[r²SCAN] Bi2TeS2 (P3m1, No. 156): high-frequency dielectric constant = 12.81, lowest optical phonon frequency at Γ = 35 cm-1, highest Γ-point phonon frequency including LO–TO splitting = 241 cm-1, mean polar phonon frequency = 72 cm-1